We ran r2SCAN meta-GGA on the (100) surface of Ga4AlAs5 (I-4) (9.0 Å film) and found that its surface electron affinity χ is 4.04 eV. We ran r2SCAN meta-GGA on the (20-1) surface of Y3CoSi3 (C2/m) (ending in Y over Y and YSi) and found that its surface energy γ is 1.04 J/m^2. We ran r2SCAN+rVV10 on C8H4N2S2 (P21/c, No. 14) and found that its VB1–VB2 splitting is 0.00 eV. We ran r2SCAN meta-GGA on SrCaAu2Ge2 (P-3m1, No. 164) and found that its size of the spin moment per germanium atom with spin-orbit interaction included is 0.14 μ_B and its net μ_spin (SOC) is 0.97 μB per formula unit.